DFT results

Zr2Pd2Sn [P42/mnm]
functional: r²SCAN
cell volume V (20 atoms): 384.2 Å³
volume per atom: 19.21 Å³

orthorhombic Nd3HO4 [Pmma]
functional: r²SCAN
cell volume (16 atoms): 233.1 Å³

orthorhombic Co3PtAl4 [Pmmm]
functional: SevenNet-0 (machine-learned potential)
remark: doubtful: it relaxed to a cell whose proportions differ from the given one's by over 8%
unit cell volume (Z = 1): 99.37 Å³

rhombohedral Ti2CoNiSi2 [R3m]
functional: r²SCAN
conventional cell volume (hexagonal axes, 18 atoms): 261.0 Å³

cubic PtAu [Pm-3m]
functional: PBE+rVV10L
volume of the unit cell: 33.10 Å³
number of formula units Z: 1

orthorhombic Ba2Pd3O5 [Cmmm]
functional: MACE-MPA-0 (machine-learned potential)
unit cell volume: 336.3 Å³
number of formula units Z: 2

Zr6Zn5Al [Immm]
functional: r²SCAN
conventional cell volume (24 atoms): 444.7 Å³
volume per atom: 18.53 Å³

rhombohedral Ni3AgCu2Au2 [R3m]
functional: MACE-MPA-0 (machine-learned potential)
volume of the conventional unit cell (hexagonal axes, 24 atoms): 334.5 Å³

trigonal dititanium monoxide [P-3m1]
functional: r²SCAN
unit cell volume: 145.1 Å³
number of formula units Z: 4

orthorhombic ZrWPBr [Pmm2]
functional: PBE
volume of the unit cell: 99.36 Å³
number of atoms in the cell: 4

PbTiO2S [P4/mmm]
functional: PBE
cell volume V: 78.60 Å³
number of atoms in the cell: 5

orthorhombic Sc3Ni2Si3 [Cmcm]
functional: r²SCAN
unit-cell volume: 499.5 Å³
number of formula units Z: 4

monoclinic Pd2Pt2SiGe3 [Pm]
functional: LDA
volume of the unit cell (8 atoms): 124.5 Å³
volume per atom: 15.56 Å³

YPb2 [I41/amd]
functional: PBEsol
unit cell volume: 362.5 Å³
number of atoms in the cell: 12

hexagonal MoRu [P-6m2]
functional: PBE
unit cell volume: 29.84 Å³
number of atoms in the cell: 2

L12 Pd3Pb
functional: LDA
volume of the conventional unit cell (Z = 1): 64.26 Å³